DFT results

According to r2SCAN+rVV10 shifted to the HSE06 gap, PbInBr2Cl [Cmcm] has a long-wavelength refractive index of 2.28, an electronic dielectric constant of 5.18, a n at 589 nm of 2.43, a long-wavelength birefringence of 0.144, a double refraction for 589 nm light of 0.183 and an Abbe number V_d of 10.
According to r²SCAN, AgHg2BSe4 [I-4] (+1.6% biaxial strain in the (001) plane) has a volume of 24.4 Å³ per atom.